DFT results

Sc4CCl6 [Pbam] by DFT-r2SCAN -> volume of the conventional unit cell (22 atoms) 502.5 Å³, volume per atom 22.84 Å³
Cd1 Mg3 O4 [#25] by DFT-r2SCAN -> volume of the conventional unit cell 97.84 Å³, number of formula units Z 1
Rb2BiSbO4 [C2] by DFT-PBEsol -> conventional cell volume 332.7 Å³, number of atoms in the cell 16
NdTaO4 [I222] by DFT-PBEsol -> volume of the unit cell (60 atoms) 839.4 Å³, volume per atom 13.99 Å³
Ba2 Cu1 O4 Sc1 [#123] by r2SCAN+U+rVV10 -> unit-cell volume 134.4 Å³, number of atoms in the cell 8
hexagonal lanthanum sesquioxide by DFT-HSE06 -> unit cell volume 81.65 Å³, number of formula units Z 1
PdNi5Sn2 [Pmm2] by MACE-MPA-0 (machine-learned potential) -> unit cell volume (Z = 1) 108.2 Å³, volume per atom 13.53 Å³
Fe1 Ni2 Te4 [#12] by DFT-PBEsol -> conventional cell volume 268.4 Å³, number of atoms in the cell 14
Fe2 O12 Sb3 V1 [#109] by r2SCAN+U -> unit cell volume (Z = 4) 797.0 Å³, volume per atom 11.07 Å³
Co3 Ge1 Hf2 [#194] by DFT-PBEsol -> conventional cell volume (12 atoms) 162.6 Å³
1T-titanium disulphide by PET-MAD (a learned potential that was trained on r2SCAN), at its own relaxed structure and not DFT's -> cell volume V 61.35 Å³, number of formula units Z 1
beta-mercury diiodate by r2SCAN+rVV10 -> cell volume 278.5 Å³, number of formula units Z 2
wurtzite indium monoarsenide by DFT-PBEsol -> cell volume 112.8 Å³, number of atoms in the cell 4
Hf1 Ta2 Te6 [#12] by r2SCAN+D3(BJ) -> unit-cell volume 503.8 Å³, number of formula units Z 2
C1 Ge1 Sn2 [#160] by DFT-r2SCAN -> volume of the unit cell (hexagonal axes, 12 atoms) 265.4 Å³
cobalt arsenide sulfide (CoAsS) [#31] by TM -> cell volume V (Z = 2) 86.57 Å³
Ag2 Cr1 O5 Sn1 [#1] by PBE+U -> cell volume (18 atoms) 268.6 Å³, volume per atom 14.92 Å³
monoclinic GeP [C2/m] by rVV10 -> volume of the unit cell 528.9 Å³, number of formula units Z 12
Cu2 Sn1 Y2 [#127] by DFT-r2SCAN -> unit cell volume 209.7 Å³, number of formula units Z 2
cubic barium dichloride [#225] by DFT (LDA) -> cell volume V 367.9 Å³, number of atoms in the cell 12, volume per atom 30.66 Å³
Al4 La1 Sr1 [#216] by DFT-r2SCAN -> cell volume V 548.2 Å³, number of atoms in the cell 24
HfSiC2 [P63mc] by MACE-MPA-0 (machine-learned potential) (remark: doubtful: it relaxed to a cell whose proportions differ from the given one's by over 8%) -> volume of the unit cell (8 atoms) 104.4 Å³
Ge1 Ho1 Rh1 [#62] by DFT-r2SCAN -> unit cell volume (Z = 4) 220.4 Å³, volume per atom 18.37 Å³
Hg2 Se3 Zn1 [#8] by Hartree-Fock -> cell volume V 351.9 Å³, number of formula units Z 2, volume per atom 29.32 Å³
zinc monoselenide (ZnSe) [#194] by MACE-MPA-0 (machine-learned potential) -> cell volume V 77.49 Å³, number of formula units Z 2, volume per atom 19.37 Å³
Ba1 K1 Ni1 O6 U1 [#129] by r2SCAN+U -> cell volume V (20 atoms) 275.4 Å³, volume per atom 13.77 Å³
IrIn2 [Fddd] by DFT-HSE06 -> unit-cell volume (Z = 16) 954.9 Å³, volume per atom 19.89 Å³
Cu1 Mo3 [#10] by EAM (force field) -> unit cell volume 60.98 Å³, number of atoms in the cell 4
Ge1 Si1 Sn2 V12 [#202] by DFT-r2SCAN -> cell volume 902.6 Å³, number of formula units Z 4
F6 Pd1 Sn1 [#166] by r2SCANh -> unit cell volume (hexagonal axes, 24 atoms) 310.2 Å³, volume per atom 12.92 Å³
Ba3Au9Sn2 [Immm] by DFT-r2SCAN -> unit cell volume 690.2 Å³, number of formula units Z 2, volume per atom 24.65 Å³
Ba1 Cd1 H6 Ru1 [#8] by PET-OMAD-S+D3(BJ) (machine-learned potential) -> conventional cell volume 201.6 Å³, number of atoms in the cell 18